First-principles data

YGe2 (I41/amd)
functional: r²SCAN
unit cell volume (12 atoms): 259.6 Å³
volume per atom: 21.63 Å³

PdRuMn₆ (P6̄m2)
functional: PBEsol
cell volume (Z = 1): 90.26 Å³

Sn₂In₂Ag₅ (P1̄)
functional: PET-OMAD-S (machine-learned potential)
unit cell volume: 180.7 Å³
number of formula units Z: 1
volume per atom: 20.08 Å³

MnMgO₂ (I4₁/amd)
functional: PBE+U
unit cell volume (32 atoms): 335.4 Å³

GeH (P-3m1)
functional: LDA
unit cell volume: 63.50 Å³
number of atoms in the cell: 4

CoZr₃Sc₃Sb₂ (P6̄2m)
functional: PBEsol
unit-cell volume (9 atoms): 187.6 Å³

Ag₂Ti (P6/mmm)
functional: optB86b-vdW
cell volume V (3 atoms): 50.49 Å³

GaCd₂Cu₃ (R3̄m)
functional: r²SCAN
volume of the unit cell (hexagonal axes, 18 atoms): 266.8 Å³

Hg₃Ho (P6₃/mmc)
functional: r²SCAN
unit-cell volume (Z = 2): 183.8 Å³

Mn₂HoLiF₈ (I422)
functional: PBE+U
cell volume V: 293.8 Å³
number of formula units Z: 2
volume per atom: 12.24 Å³

Sr2MnReSi2 (P-4m2)
functional: N12
unit cell volume (Z = 1): 137.2 Å³

Sn₂GePb (R3m)
functional: PBE
conventional cell volume (hexagonal axes): 422.1 Å³
number of atoms in the cell: 12
volume per atom: 35.18 Å³